First-principles data

We ran r²SCAN on orthorhombic yttrium zirconium phosphide (YZr2P3) (Immm, No. 71) and found that its σ_abs/V for a small spherical nanoparticle in water at λ = 400–700 nm is 14 μm²/μm³ and its σ_abs/V for a small spherical nanoparticle in water at λ = 700–1350 nm is 13 μm²/μm³.
When TiP-type HfP is calculated with r²SCAN, the σ_abs/V for a small spherical nanoparticle in water at λ = 400–700 nm is 18 μm²/μm³ and the σ_abs/V for a small spherical nanoparticle in water at λ = 700–1350 nm is 4.9 μm²/μm³.